Computed values

Formula; Symmetry; Theory; Phonon entropy at 50 K [J/(mol K)]; Phonon entropy at 100 K [J/(mol K)]; Phonon entropy at 200 K [J/(mol K)]; Phonon entropy at 298 K [J/(mol K)]; Phonon entropy at 600 K [J/(mol K)]; Phonon entropy at 1000 K [J/(mol K)]; experiment
yttrium magnesium scandium sulfide (YMgScS4); Imma; r2SCAN meta-GGA; 13.3; 51.8; 131.6; 191.1; 306.6; 394.8; -
rubidium chromium chloride (RbCrCl3); C2/c; r2SCAN+U+rVV10; 33.0; 81.0; 150.5; 196.5; 281.5; 344.5; -
Ni3Pt intermetallic; I4/mmm; r2SCAN meta-GGA; 8.8; 36.8; 88.4; 124.4; 191.6; 242.0; -
Ba4F6O; P4_2/nmc; r2SCAN meta-GGA; 38; 121; 262; 360; 544; 683; -
magnesium cadmium sulfide (MgCd2S3); Imm2; r2SCAN meta-GGA; 28.8; 71.4; 142.8; 195.0; 294.6; 369.6; -
B2CaS6Sn; R-3; r2SCAN meta-GGA; 27; 85; 185; 261; 415; 537; -
manganese scandium oxide (MnScO3); P6_3cm; r2SCAN+U; 2.5; 14.0; 49.0; 82.0; 156.5; 217.0; -
cobalt gold fluoride (CoAuF6); P-1; r2SCAN+U+rVV10; 22.4; 65.6; 144.8; 205.6; 330.4; 428.8; -
strontium silver arsenide (SrAgAs); P6_3/mmc; r2SCAN meta-GGA; 20.4; 54.3; 99.9; 128.7; 180.0; 218.1; -
barium rhodium boride (BaRh2B2); I4/mmm; r2SCAN meta-GGA; 14.5; 43.0; 92.0; 130.0; 208.0; 269.5; -
Ca3In2Si3O12; Ia-3d; r2SCAN meta-GGA; 12; 64; 198; 322; 606; 844; -
olivine-type I4Li2Zn; -; r2SCAN+rVV10; 65.1; 142.1; 246.4; 312.9; 432.6; 521.5; -
rubidium gold bromide (RbAuBr3); C2/m; r2SCAN+rVV10; 68.0; 133.0; 211.5; 259.5; 345.5; 409.0; -
LiNO3; R-3c; r2SCAN meta-GGA; 3.5; 19.0; 53.5; 82.0; 145.5; 202.0; standard entropy 90 J/(mol K) (298 K)
manganese hafnium selenide (MnHfSe4); P2/m; r2SCAN+rVV10; 28.8; 81.6; 165.6; 220.8; 322.8; 399.0; -
silver copper oxide (Ag2Cu2O3); I4_1/amd; r2SCAN meta-GGA; 28.0; 70.0; 139.3; 193.2; 302.4; 388.5; -